Computed values

Calculations on Ga3ScO6 in P2/m with r2SCAN meta-GGA yield a cell volume of 890.4 Å³, a number of atoms in the cell of 80 and a volume per atom of 11.13 Å³.
Calculations on Ba3InTa4O12 in Im-3m with r2SCAN meta-GGA yield a conventional cell volume of 543.2 Å³, a number of formula units Z of 2 and a volume per atom of 13.58 Å³.